{"formula": "P-6m2 ZrTe(10-10) on Fm-3m VN(100)", "xc": "r²SCAN+rVV10", "ideal work of separation [J m-2]": 0.59, "shortest nearest-neighbour distance across the interface [angstrom]": 3.10, "interfacial contact potential [eV]": 0.89}
{"formula": "GaZnPt2La", "sg": "I-4m2", "xc": "DFT (r2SCAN)", "magnitude of the Zn quadrupole coupling constant [MHz]": 0.241, "highest ν_NQR(Zn) [MHz]": 0.072, "EFG tensor eigenvalue Vzz for Ga [×10²¹ V/m²]": -2.60, "η of the EFG at Ga": 0.00, "magnitude of the Ga quadrupole coupling constant [MHz]": 10.8, "highest ν_NQR(Ga) [MHz]": 5.38}